Calculated properties

Ni9O14 in C2/m by r2SCAN+U => cell volume (46 atoms) 467.8 Å³, volume per atom 10.17 Å³
La4AsTe7 in P-4m2 by r2SCAN+rVV10 => unit-cell volume (Z = 1) 370.4 Å³
W2RuAl5 in P4/mmm by MACE-MPA-0 (machine-learned potential) => cell volume 118.4 Å³, number of formula units Z 1
NaBeP in P4/nmm by PET-OMAD-S (machine-learned potential) => conventional cell volume (6 atoms) 93.40 Å³, volume per atom 15.57 Å³
LiPb4MnTa5S11 in R3m by r²SCAN => unit-cell volume (hexagonal axes) 1360 Å³, number of formula units Z 3
CaMgTe2 in R-3m by r2SCAN+rVV10 => cell volume V (hexagonal axes, 12 atoms) 347.2 Å³
MgZnO2 in P3m1 by PBEsol+D3(BJ) => volume of the conventional unit cell 46.73 Å³, number of formula units Z 1, volume per atom 11.68 Å³
half-Heusler TmNiSb by PBE => cell volume V (12 atoms) 249.6 Å³
Br2ICl in C2/m by r2SCAN+D3(BJ) (remark: doubtful: it relaxed to a cell whose proportions differ from the given one's by over 8%) => unit cell volume 527.7 Å³, number of atoms in the cell 16
Cs2(OH)Cl in P21/m by r2SCAN+rVV10 => cell volume 250.6 Å³, number of atoms in the cell 10
Gd2O2Te in I4/mmm by r²SCAN => cell volume V (Z = 2) 198.2 Å³
BaCe(PO4)2 in C2/m by r²SCAN => unit cell volume 376.8 Å³, number of atoms in the cell 24, volume per atom 15.70 Å³
CdZn2S3 in P3m1 by vdW-DF-cx => unit cell volume (6 atoms) 129.6 Å³
Ga5P3As2 in I-4m2 by PET-OMAD-S (machine-learned potential) => volume of the unit cell (20 atoms) 422.1 Å³, volume per atom 21.10 Å³
C5H8AgBrN2 in C2/m by r2SCAN+rVV10 => volume of the unit cell (Z = 4) 734.4 Å³, volume per atom 10.80 Å³
Sc3Hf5N8 in R-3m by r²SCAN => volume of the unit cell (hexagonal axes) 551.0 Å³, number of atoms in the cell 48
HfSiCSn in Pmm2 by r²SCAN => cell volume (8 atoms) 150.6 Å³
zincblende ZnO by PET-MAD-S 1.6+D3(BJ) (machine-learned potential) => volume of the unit cell 93.37 Å³, number of formula units Z 4, volume per atom 11.67 Å³
ZnAlAsSe in Pmm2 by r²SCAN => cell volume V 91.20 Å³, number of atoms in the cell 4
CSe2 in Pa-3 by HSE06+D3 => conventional cell volume (12 atoms) 414.1 Å³
MgLaPd in P-62m by r²SCAN => cell volume (9 atoms) 216.4 Å³
Ru9Pt in P-6m2 by r²SCAN => volume of the conventional unit cell (10 atoms) 137.4 Å³, volume per atom 13.74 Å³
CoNi2Pd2 in I4/mmm by EAM (force field) => cell volume V (10 atoms) 126.8 Å³
W2Mn3Si in P63/mmc by r²SCAN => cell volume 152.3 Å³, number of atoms in the cell 12